Compound & Space group & Case & Method & Remark & Result \\
\hline
La4SiO8 & Pnma & chromium replacing lanthanum, 4c position, (x, y, z) = (0.01, 0.25, 0.01), growth chemical potentials minimizing the defect's E_form & r2SCAN with HSE06 band edges & - & formation energy at the VBM for charge state +3 -2.21 eV; formation energy at the VBM for charge state 0 3.32 eV; formation energy at the VBM for charge state -1 6.54 eV; formation energy at the VBM for charge state -2 11.66 eV \\
MgNi2Sb & Fm-3m & (221) surface, no spin & r2SCAN+rVV10 & perhaps lowered by a distortion & surface formation energy 1.14 J/m2 \\
Cu2ZnSiTe4 & I-4 & temperature: 900, bands: hse06, carriers: holes, doping: 19 & r2SCAN's bands fitted to HSE06's (with spin-orbit coupling) & - & Eg used (HSE06+SOC) 1.08 eV \\
SmCdTl & P6_3/mmc & - & DFT (r2SCAN) & - & ρλ product along the least favorable axis 30.2 ×10⁻¹⁶ Ω m² \\